| Compound | Space group | Method | Remark | Result |
|---|---|---|---|---|
| Cd3Mn2Te5 | I-4m2 | r2SCAN+rVV10 | - | high-frequency edge of the phonon DOS 203 cm-1; highest long-wavelength LO phonon frequency ωLO 203 cm-1 |
| cubic Ga₈As₇N | #216 | r2SCAN meta-GGA | may be too low, without LO-TO splitting | high-frequency edge of the phonon DOS 433 cm-1 |
| tetragonal Ca₂GeB₂O₇ | #113 | r2SCAN meta-GGA | - | high-frequency edge of the phonon DOS 1309 cm-1; highest long-wavelength LO phonon frequency ωLO 1308 cm-1; average phonon wavenumber 496 cm-1; θD (from mean phonon frequency) 951 K; largest gap in the phonon spectrum 102 cm-1; ZPVE 92.2 meV per atom |
| Ca3IrN3 | Cmcm | r2SCAN meta-GGA | - | high-frequency edge of the phonon DOS 764 cm-1; average phonon wavenumber 295 cm-1; θD (from mean phonon frequency) 566 K; largest gap in the phonon spectrum 139 cm-1; ZPVE 54.9 meV per atom; constant-volume specific heat capacity at 298 K 0.407 J/(g K) |
| orthorhombic Na₂CuP | #63 | r2SCAN meta-GGA | - | high-frequency edge of the phonon DOS 396 cm-1; highest long-wavelength LO phonon frequency ωLO 396 cm-1; average phonon wavenumber 173 cm-1; θD (from mean phonon frequency) 332 K; largest gap in the phonon spectrum 0 cm-1; ZPVE 32.1 meV per atom |
| orthorhombic Ba₂NiZrS₅ | #36 | r2SCAN+rVV10 | - | high-frequency edge of the phonon DOS 350 cm-1; highest long-wavelength LO phonon frequency ωLO 350 cm-1; average phonon wavenumber 180 cm-1; θD (from mean phonon frequency) 345 K; largest gap in the phonon spectrum 0 cm-1; ZPVE 33.5 meV per atom |
| monoclinic CaGeO₃ (calcium metagermanate) | #15 | r2SCAN meta-GGA | - | high-frequency edge of the phonon DOS 902 cm-1; highest long-wavelength LO phonon frequency ωLO 891 cm-1; average phonon wavenumber 374 cm-1; θD (from mean phonon frequency) 717 K; largest gap in the phonon spectrum 145 cm-1; ZPVE 69.5 meV per atom |
| orthorhombic Lu₅Y₃O₁₂ | #24 | r2SCAN meta-GGA | - | high-frequency edge of the phonon DOS 621 cm-1; highest long-wavelength LO phonon frequency ωLO 621 cm-1; average phonon wavenumber 316 cm-1; θD (from mean phonon frequency) 605 K; largest gap in the phonon spectrum 14 cm-1; ZPVE 58.7 meV per atom |